Within r²SCAN+U, FeO6RhSr2 [R-3, rhombohedral] is found to have a Fe magnetic moment of 3.91 μ_B, a Rh magnetic moment of 1.03 μ_B and an O magnetic moment of 0.24 μ_B. Within r²SCAN+rVV10, KTl2NpCl8 [P2/m] is found to have a Np 5f PDOS per atom integrated over occupied states of 3.8, an occupied Np 5f band centre relative to EF of -1.09 eV, a Cl 3p PDOS per atom integrated over occupied states of 5.4 and an occupied Cl 3p band centre relative to EF of -2.41 eV. CsO3V [Pbcm, orthorhombic] was studied in r2SCAN meta-GGA, where its bulk modulus K equals 25 GPa. As measured, it has a bulk modulus of 62.9 GPa (single crystal, isothermal, linear P-V fit, single-crystal XRD). Within r²SCAN+rVV10, Co (0001) on TiO2 (001) (anatase type) is found to have a metal–substrate distance of 1.78 Å. Br5Rb3Zn [Pnma, orthorhombic] was studied in r²SCAN+rVV10, where its upper limit of the phonon spectrum equals 245 cm⁻¹, its highest long-wavelength LO phonon frequency ωLO equals 245 cm⁻¹, its phonon band center equals 88 cm⁻¹, its first-moment Debye temperature equals 169 K, its largest gap in the phonon spectrum equals 69 cm⁻¹ and its zero-point energy (ZPE) equals 16.4 meV per atom. Cs3N11P6 [P4132, cubic] was studied in r²SCAN shifted to the HSE06 gap, where its long-wavelength index of refraction equals 1.88, its high-frequency relative permittivity equals 3.55, its index of refraction at 589 nm equals 1.91, its Abbe number equals 47, its direct absorption edge (α = 1 μm⁻¹) equals 5.61 eV and its computed E_onset − Eg equals 0.12 eV. Within r2SCAN meta-GGA, BiCs3O3 [P213, cubic] (remark: signs depend on the cell's orientation) is found to have a frequency-doubling coefficient d14 of -0.19 pm/V. Within DFT (PBEsol), CoGaHfRu [F-43m, cubic] (remark: doubtful) is found to have an electron-phonon interaction constant lambda of 0.035 and a 300 K electron mean free path of 55.93 nm.